Calculated properties

According to r2SCAN+rVV10 with HSE06 band edges, a Sb vacancy defect in CdSiSb2 in I-42d (in the growth that favours it most) (remark: further charges may be stable) has a defect formation energy at mid-gap of 1.43 eV.
At the r2SCAN+rVV10 with HSE06 band edges level, a Te vacancy defect in Ag2Al2TeSe3 in C2 (in the growth that favours it most) shows a defect formation energy at mid-gap of 2.29 eV.
According to r2SCAN with HSE06 band edges, Zr at the Y position in Cs3Y(PO4)2 in P21 (site 2a at 0.16 0.15 0.66, in the growth that favours it most) has a defect formation energy at mid-gap of -0.60 eV.
According to r2SCAN with HSE06 band edges, a S vacancy defect in CdBeS2 in I-42d (in the growth that favours it most) has a defect formation energy at mid-gap of 1.51 eV.
According to r2SCAN with HSE06 band edges, interstitial O in scheelite-type CaMoO4 in I41/a (in the growth that favours it most) (remark: further charges may be stable) has a defect formation energy at mid-gap of 2.79 eV.
According to r2SCAN with HSE06 band edges, Eu at the La position in lanthanum disilicate in C2/m (in the growth that favours it most) has a defect formation energy at mid-gap of 0.42 eV.
At the r2SCAN with HSE06 band edges level, an Al-on-Sc antisite in ScAl3N4 in Cm (in the growth that favours it most) (remark: further charges may be stable; Its formation energy is below zero at every Fermi level, so either the crystal takes up this defect in bulk, or a competing phase that would limit it isn't listed) shows a defect formation energy at mid-gap of -1.32 eV.
At the r2SCAN with HSE06 band edges level, an As vacancy defect in Ca3Cu2Zn2As4 in P-3m1 (site 2d at 1/3 2/3 0.39, in the growth that favours it most) (remark: further charges may be stable) shows a defect formation energy at mid-gap of 2.34 eV.
At the r2SCAN+rVV10 with HSE06 band edges level, Mg at the In position in CdInPSe in R3m (in the growth that favours it most) shows a defect formation energy at mid-gap of 0.97 eV.
At the r2SCAN+rVV10 with HSE06 band edges level, a native Sn interstitial in BaSnS3 in Pnma (in the growth that favours it most) (remark: further charges may be stable) shows a defect formation energy at mid-gap of 1.66 eV.
At the r2SCAN with HSE06 band edges level, an O vacancy defect in tetragonal perovskite barium titanium oxide (site 1b at 0.5 0.5 0.04, in the growth that favours it most) (remark: further charges may be stable; By its imaginary polar vibration the perfect crystal would distort at 0 K, and these numbers are for the undistorted form) shows a defect formation energy at mid-gap of -2.71 eV.
According to r2SCAN+rVV10 with HSE06 band edges, Li at the Zn position in spinel Y2ZnSe4 (in the growth that favours it most) has a defect formation energy at mid-gap of 0.38 eV.
According to r2SCAN with HSE06 band edges, a Mg-on-Ca antisite in CaMg3GeN4 in Cm (in equilibrium with the phases into which the crystal would decompose) has a defect formation energy at mid-gap of 1.15 eV.
According to r2SCAN with HSE06 band edges, C at the Sb position in Al8SbAs7 in F-43m (in the growth that favours it most) has a defect formation energy at mid-gap of 0.53 eV.
According to r2SCAN+rVV10 with HSE06 band edges, interstitial Sb in wurtzite GaSb in P63mc (in the growth that favours it most) has a defect formation energy at mid-gap of 3.06 eV.
At the r2SCAN with HSE06 band edges level, Er at the Ba position in barium zirconium borate in R-3 (in the growth that favours it most) shows a defect formation energy at mid-gap of 1.20 eV.
At the r2SCAN with HSE06 band edges level, N at the O position in barium calcium tungstate in I4/m (site 4e at 0 0 0.27, in the growth that favours it most) shows a defect formation energy at mid-gap of 1.71 eV.
According to r2SCAN with HSE06 band edges, a Zr vacancy defect in Zr3SiO8 in I-42m (site 4d at 0 0.5 0.25, in the growth that favours it most) (remark: further charges may be stable) has a defect formation energy at mid-gap of 2.61 eV.
According to r2SCAN with HSE06 band edges, a H interstitial defect in CuAl3As2Se2 in P-4m2 (in the growth that favours it most) has a defect formation energy at mid-gap of 1.81 eV.
According to r2SCAN+rVV10 with HSE06 band edges, N on Se's site in Ag2SnTe2Se in Cmc21 (in the growth that favours it most) has a defect formation energy at mid-gap of 2.79 eV.
At the r2SCAN with HSE06 band edges level, a P vacancy defect in sodium monophosphide in P212121 (site 4a at 0.15 0.18 0.12, in the growth that favours it most) shows a defect formation energy at mid-gap of 1.07 eV.
At the r2SCAN+rVV10 with HSE06 band edges level, F at the S position in AcBi3S6 in P21/m (site 2e at 0.57 0.25 0.9, in the growth that favours it most) (remark: further charges may be stable) shows a defect formation energy at mid-gap of 0.98 eV.